hybrid DFT (HSE06) gives NiGeO3 (space group C2/c) (remark: without scattering by spins) a lattice thermal conductivity along a at 300 K by the Boltzmann equation in HSE06 of 9.10 W/(m K), a lattice thermal conductivity along b at 300 K by the Boltzmann equation in HSE06 of 9.21 W/(m K), a lattice thermal conductivity along c at 300 K by the Boltzmann equation in HSE06 of 14.13 W/(m K), a mean lattice thermal conductivity with one isotope of each element at 300 K by the Boltzmann equation in HSE06 of 11.39 W/(m K) and a lattice thermal conductivity in its best direction at 300 K by the Boltzmann equation in HSE06 of 16.07 W/(m K).